According to LDA, the Nb-V-Zn compound NbV₂Zn₃ (C2/m) has a volume of the unit cell of 159.4 Å³ and a number of atoms in the cell of 12. At the PBE level, SnO₂ (tin dioxide) (I4̄) shows a unit-cell volume (Z = 8) of 584.0 Å³.